Computed values

According to r²SCAN+U, Eu2FeVO6 [P21/c] has an electronic density of states at the Fermi level N(EF) of 0.97 per eV per atom, an unrenormalised electronic heat capacity coefficient of 22.8 mJ/(mol K²) and a density of 7.29 g/cc.

At the r²SCAN+U level, Sr2CoO4 [I4/mmm] shows an electronic density of states at the Fermi level N(EF) of 0.09 per eV per atom, an unrenormalised electronic heat capacity coefficient of 1.54 mJ/(mol K²) and a density of 5.38 g/cc.

At the r2SCAN meta-GGA level, amorphous W70Al30 alloy (remark: a learned potential made the glass; some cells are partly ordered) shows a density of states N(EF) of 0.52 per eV per atom and an unrenormalized Sommerfeld coefficient γ of 1.4 ×10⁻⁴ k_B/K per atom.

At the r²SCAN+U level, Co2O(PO4) [I41/amd] shows an electronic density of states at the Fermi level N(EF) of 0.12 per eV per atom, an unrenormalised electronic heat capacity coefficient of 2.16 mJ/(mol K²) and a density of 4.38 g/cc.